Task: estimate the EAM (force field) result for orthorhombic Ti$_{5}$MoFe$_{6}$ (Immm) (+2.4% [100] uniaxial strain).
Answer: E$_{strain}$ 4.294 meV per atom and uniaxial stress (tension positive) 4.164 GPa

Task: estimate the HSE result for Fe4HfSi3 (P4/mmm) (-1% biaxial strain in the (001) plane).
Answer: E$_{strain}$ 3.908 meV per atom and direction-averaged in-plane stress σ$_{ip}$ (positive for tension) -5.676 GPa

Task: estimate the HSE06+D3(BJ) result for ordered SnS0.5Se0.5Te (P3m1) (+2% biaxial strain in the (0001) plane).
Answer: E$_{strain}$ 6.558 meV per atom and direction-averaged in-plane stress σ$_{ip}$ (positive for tension) 1.966 GPa

Task: estimate the HSE result for τ-manganese aluminum (+1% [100] uniaxial strain) (remark: doubtful).
Answer: E$_{strain}$ 0.857 meV per atom and uniaxial stress (tension positive) 1.748 GPa

Task: estimate the r²SCAN result for trigonal caesium zirconium chloride (Cs$_{2}$ZrCl$_{6}$) (P$\bar{3}$m1) (+1.5% [1$\bar{1}$00] uniaxial strain).
Answer: E$_{strain}$ 0.536 meV per atom and uniaxial stress (tension positive) 0.358 GPa

Task: estimate the MS2 result for rhombohedral BeZnS$_{2}$ (R3m) (-1.6% (0001) biaxial strain).
Answer: E$_{strain}$ 6.318 meV per atom and direction-averaged in-plane stress σ$_{ip}$ (positive for tension) -3.361 GPa

Q: What does vdW-DF3-opt1 give for monoclinic Mg$_{2}$Si$_{2}$PSbAs$_{2}$ (C2) (+1.5% (001) biaxial strain)?
A: The E$_{strain}$ is 3.197 meV per atom and the direction-averaged in-plane stress σ$_{ip}$ (positive for tension) is 1.497 GPa.

Q: What does PET-OMAD-S (machine-learned potential) give for cubic aluminium antimonide (-0.75% (110) biaxial strain)?
A: The E$_{strain}$ is 1.069 meV per atom and the direction-averaged in-plane stress σ$_{ip}$ (positive for tension) is -0.786 GPa.

Q: What does BEEF-vdW give for trigonal LiIrTe$_{2}$ (P$\bar{3}$m1) (+6.75% [11$\bar{2}$0]/[1$\bar{1}$00] shear strain)?
A: The E$_{strain}$ is 15.05 meV per atom and the shear stress is 3.179 GPa.

Q: What does GGA-PBEsol give for orthorhombic RhCu$_{2}$Al$_{4}$ (Cmmm) (+2% (001) biaxial strain) (remark: doubtful)?
A: The E$_{strain}$ is 9.006 meV per atom.

Q: What does r²SCAN+D3(BJ) give for triclinic C$_{10}$H$_{7}$N$_{3}$ (P$\bar{1}$) (-1.2% (010) biaxial strain)?
A: The E$_{strain}$ is 0.215 meV per atom and the direction-averaged in-plane stress σ$_{ip}$ (positive for tension) is -0.304 GPa.

Task: estimate the rev-vdW-DF2 result for trigonal zirconium(IV) molybdate (ZrMo$_{2}$O$_{8}$) (P$\bar{3}$m1) (+1% [11$\bar{2}$0] uniaxial strain) (remark: doubtful: a reported test of magnetic order or of stability may not show what is said of it).
Answer: E$_{strain}$ -0.056 meV per atom

Task: estimate the LDA result for tetragonal AgCuCdSiTe$_{4}$ (I$\bar{4}$) (+2% (110) biaxial strain).
Answer: E$_{strain}$ 6.292 meV per atom and direction-averaged in-plane stress σ$_{ip}$ (positive for tension) 1.809 GPa

Q: What does PET-OMat-S (machine-learned potential) give for C49 zirconium disilicide (-1% (001) biaxial strain)?
A: The E$_{strain}$ is 2.010 meV per atom and the direction-averaged in-plane stress σ$_{ip}$ (positive for tension) is -1.974 GPa.

Task: estimate the PET-OMat-S (machine-learned potential) result for rhombohedral GaAl$_{3}$BAs$_{5}$ (R3m) (-2.25% (0001) biaxial strain).
Answer: E$_{strain}$ 11.02 meV per atom and direction-averaged in-plane stress σ$_{ip}$ (positive for tension) -3.709 GPa

Q: What does PET-MAD-S 1.6+D3(BJ) (machine-learned potential) give for rhombohedral Bi$_{3}$InS$_{6}$ (R3m) (+4.5% (0001) biaxial strain)?
A: The E$_{strain}$ is 30.73 meV per atom and the direction-averaged in-plane stress σ$_{ip}$ (positive for tension) is 4.270 GPa.

Q: What does MACE-MPA-0 (machine-learned potential) give for BaGa2B2O7 (Cmcm) (-3% biaxial strain in the (001) plane)?
A: The E$_{strain}$ is 15.00 meV per atom and the direction-averaged in-plane stress σ$_{ip}$ (positive for tension) is -6.335 GPa.

Q: What does PET-OMat-S (machine-learned potential) give for monoclinic In$_{8}$Al$_{2}$P$_{8}$BiSb (Pm) (+2% (010) biaxial strain, out-of-plane dimension fixed)?
A: The E$_{strain}$ is 8.710 meV per atom and the direction-averaged in-plane stress σ$_{ip}$ (positive for tension) is 2.389 GPa.

Task: estimate the r²SCAN result for monoclinic Cu$_{2}$CdGeSe$_{2}$Te$_{2}$ (C2) (-1.6% (010) biaxial strain).
Answer: E$_{strain}$ 2.861 meV per atom and direction-averaged in-plane stress σ$_{ip}$ (positive for tension) -1.060 GPa

Q: What does PET-MAD-S 1.6 (machine-learned potential) give for HfZrTi2Ni4Ge4 (Pm) (+1.12% shear strain between [010] and [001])?
A: The E$_{strain}$ is 0.628 meV per atom and the shear stress is 1.034 GPa.

Task: estimate the LDA result for orthorhombic SnSi$_{4}$C (Imm2) (-3.6% (001) biaxial strain) (remark: doubtful).
Answer: E$_{strain}$ 26.28 meV per atom

Q: What does r²SCAN give for InGaN2 (P-4m2) (+2% biaxial strain in the (100) plane, other dimensions held)?
A: The E$_{strain}$ is 12.24 meV per atom and the direction-averaged in-plane stress σ$_{ip}$ (positive for tension) is 7.248 GPa.

Q: What does PET-MAD-S 1.6+D3(BJ) (machine-learned potential) give for Ga3PAs2 (I-4m2) (-1.2% biaxial strain in the (001) plane)?
A: The E$_{strain}$ is 2.261 meV per atom and the direction-averaged in-plane stress σ$_{ip}$ (positive for tension) is -1.421 GPa.

Task: estimate the GGA-PBEsol result for orthorhombic BeHF (I2$_{1}$2$_{1}$2$_{1}$) (-3% (100) biaxial strain).
Answer: E$_{strain}$ 3.782 meV per atom and direction-averaged in-plane stress σ$_{ip}$ (positive for tension) -2.005 GPa

Task: estimate the GGA-PBEsol result for orthorhombic Al$_{3}$N$_{2}$P (Imm2) (+1.6% (001) biaxial strain).
Answer: E$_{strain}$ 3.767 meV per atom and direction-averaged in-plane stress σ$_{ip}$ (positive for tension) 2.701 GPa

Q: What does PET-OMAD-S (machine-learned potential) give for tetragonal K$_{3}$Mg$_{2}$F$_{7}$ (I4/mmm) (-3% (001) biaxial strain, out-of-plane dimension fixed)?
A: The E$_{strain}$ is 12.40 meV per atom and the direction-averaged in-plane stress σ$_{ip}$ (positive for tension) is -5.198 GPa.

Task: estimate the PET-OMat-S (machine-learned potential) result for Ni3Se4 (Fd-3m) (+1.5% biaxial strain in the (001) plane).
Answer: E$_{strain}$ 2.692 meV per atom and direction-averaged in-plane stress σ$_{ip}$ (positive for tension) 1.633 GPa

Task: estimate the GGA-PBEsol result for orthorhombic UAu$_{2}$ (Cmmm) (+2% (001) biaxial strain) (remark: doubtful).
Answer: E$_{strain}$ 14.17 meV per atom

Task: estimate the r²SCAN result for rhombohedral Sr$_{2}$PtNiO$_{6}$ (R$\bar{3}$) (-1% (11$\bar{2}$0) biaxial strain).
Answer: E$_{strain}$ 1.864 meV per atom and direction-averaged in-plane stress σ$_{ip}$ (positive for tension) -2.392 GPa

Q: What does LDA give for CsRbLa2O4 (P-6m2) (-3% uniaxial strain along [1-100], other dimensions held)?
A: The E$_{strain}$ is 9.295 meV per atom and the uniaxial stress (tension positive) is -5.114 GPa.

Task: estimate the r²SCAN+SOC result for NbWMn4 (P-3m1) (+3% biaxial strain in the (0001) plane, other dimensions held).
Answer: E$_{strain}$ 42.93 meV per atom and direction-averaged in-plane stress σ$_{ip}$ (positive for tension) 17.16 GPa

Q: What does MACE-MPA-0+D3(BJ) (machine-learned potential) give for AlInSi2S6 (Cm) (+1.2% uniaxial strain along [100])?
A: The E$_{strain}$ is 0.362 meV per atom and the uniaxial stress (tension positive) is 0.433 GPa.